AuFe3O (Cmcm)
functional: r²SCAN + spin-orbit coupling
μ₀M_spin: 1.80 T

Ag2F5Zn (Cc)
functional: r²SCAN + spin-orbit coupling
μ₀M_spin: 0.11 T

Al2InNi9 (P4/mmm)
functional: r²SCAN + spin-orbit coupling
μ₀M_spin: 0.23 T

NbNiPt5 (P4/mmm)
functional: r²SCAN + spin-orbit coupling
μ₀M_spin: 0.19 T

CrZn12 (I4/mmm)
functional: r²SCAN + spin-orbit coupling
μ₀M_spin: 0.19 T

Co5GeMn6 (Cmmm)
functional: r²SCAN + spin-orbit coupling
μ₀M_spin: 2.12 T

AsFe2Sb3 (Pm)
functional: r²SCAN + spin-orbit coupling
μ₀M_spin: 0.09 T

As4Cr3V (P2/m)
functional: r²SCAN + spin-orbit coupling
μ₀M_spin: 0.05 T

Fe9La2Zr (R-3m)
functional: r²SCAN + spin-orbit coupling
μ₀M_spin: 1.23 T

Ti6Co5Ga (Immm)
functional: r²SCAN + spin-orbit coupling
μ₀M_spin: 0.37 T

F5MgV (P21/c)
functional: r²SCAN + spin-orbit coupling
μ₀M_spin: 0.28 T

AlB2Co5Fe2 (P4/mbm)
functional: r²SCAN + spin-orbit coupling
μ₀M_spin: 1.22 T

Al2Ni9Pd (P4/mmm)
functional: r²SCAN + spin-orbit coupling
μ₀M_spin: 0.38 T

Co5Si (Cmmm)
functional: r²SCAN + spin-orbit coupling
μ₀M_spin: 1.51 T

Ti2MnFe (Fm-3m)
functional: r²SCAN + spin-orbit coupling
μ₀M_spin: 0.37 T

Fe2MnNNi (P4/mmm)
functional: r²SCAN + spin-orbit coupling
μ₀M_spin: 2.04 T